DFT results

Crystal; Symmetry; Case; Functional; Remark; Result
BaRbBr3; Pnma, no. 62; -; r2SCAN+rVV10; -; "effective mass of electrons along the crystallographic b axis 0.57 m_0; electron effective mass me* along the a direction 0.66 m_0; electron mass parallel to the c-axis 0.86 m_0"
C8H18Cl6N10P6; P-1, no. 2; -; r2SCAN+rVV10; -; "me* (DOS) 4.5 m_0; effective DOS Nc (T = 300 K) 2.4e+20 cm^-3; energy separation to the next conduction band 0.04 eV; hole eff. mass 14 m_0; valence band DOS mass 10 m_0; effective density of states in the valence band at 300 K 8.4e+20 cm^-3"
FeZn2SbO6; R3, no. 146; -; r2SCAN+U; -; "√⟨u_c²⟩ of Zn at 298 K 0.097 Å; rms displacement of Zn perpendicular to c at 298 K 0.073 Å; √⟨u_c²⟩ of Fe at 298 K 0.068 Å; rms displacement of Fe perpendicular to c at 298 K 0.063 Å; √⟨u_c²⟩ of Sb at 298 K 0.057 Å; rms displacement of Sb perpendicular to c at 298 K 0.053 Å"
wurtzite aluminium nitride; -; Br(i) migration, singly negative; HSE06 hybrid DFT; "r2SCAN's barrier changed by +0.30 eV from the smaller supercell to the larger, so it may not be converged in the cell's size; r2SCAN's value in the smaller cell, where this and the later corrections are taken, differs from the larger cell's by 0.31 eV; this method missed its lab check"; hopping barrier within the (0 0 1) plane 1.22 eV
AuLa3GeSe7; P63, no. 173; -; r2SCAN+rVV10; -; "shear modulus of elasticity 30.6 GPa; Young's modulus E 78.4 GPa; Poisson's ratio 0.28; ρ 6.62 g/cm3; bulk modulus 59.5 GPa; universal anisotropy factor AU 0.01"
InCu3Se4; I-42m, no. 121; -; r2SCAN meta-GGA; -; "CIELAB lightness L* 40; CIE 1976 a* coordinate -15; CIELAB b* -16; CIELAB chroma C* 22"
GeTeSe; Pmm2, no. 25; -; r2SCAN+rVV10; -; "exfoliation energy 22.9 meV/Å^2; E_exf 111 meV per atom; density of states D(EF) of the free-standing layer 0.29 per eV per atom; valence–conduction band overlap in the monolayer 0.08 eV; vacuum potential jump across the isolated layer 0.52 eV"
Ca2RhGe2; C2/m; -; r2SCAN meta-GGA; -; "imaginary part of the dielectric constant due to interband transitions at 0.5 eV 25; imaginary part of the dielectric constant due to interband transitions at 0.75 eV 31; imaginary part of the dielectric constant due to interband transitions at 1 eV 17; imaginary part of the dielectric constant due to interband transitions at 1.25 eV 14; imaginary part of the dielectric constant due to interband transitions at 1.5 eV 15; imaginary part of the dielectric constant due to interband transitions at 2 eV 15"
La3BaSe4; P63/mmc, no. 194; -; r2SCAN+rVV10; -; "free-carrier plasma frequency 3.44 eV; Fermi velocity vF (rms) 5.13 ×10⁵ m/s; product of resistivity and mean free path 22.7 ×10⁻¹⁶ Ω m²; ωp,min 2.60 eV; max. plasma freq. 3.79 eV; product of resistivity and electron mean free path along the most favourable axis 19.1 ×10⁻¹⁶ Ω m²"
ZnCaSrAsP; Cmc21, no. 36; at 300 kelvin; r2SCAN meta-GGA; -; "κL along a in a single 100 nm grain 2.6 W/mK; single-grain lattice thermal conductivity κl (b axis, 100 nm grain) 1.3 W/mK; c-axis lattice thermal conductivity of a single 100 nm grain 1.7 W/mK"
TiSrH4; R-3m, no. 166; -; HSE06 hybrid DFT; -; "electronic density of states near the Fermi level (within about 0.2 eV) 0.189 states/eV per atom; GH 44.04 GPa; Hill Young's modulus EH 110.1 GPa; C11 116.4 GPa; C12 46.32 GPa; C13 40.29 GPa"
gallosilicate bromide sodalite (Ga3Na4Si3O12Br); -; -; r2SCAN meta-GGA; -; formation energy from the elements -2.48 eV per atom
SnAl2SrO6; R3, no. 146; -; HSE06 hybrid DFT; -; formation energy from the elements -2.58 eV per atom
L12 Co3Pt; -; -; rSCAN; -; V/N 12.1 Å³/atom
TaNbPt; Fmmm; -; r2SCAN+rVV10; -; formation energy from the elements -0.46 eV per atom
romarchite (tin(II) oxide); -; single zinc impurity atom; r2SCAN+rVV10; it replaces Sn; "ΔH_sol at saturation 0.82 eV; misfit volume ΔV -2.0 Å³ per solute atom"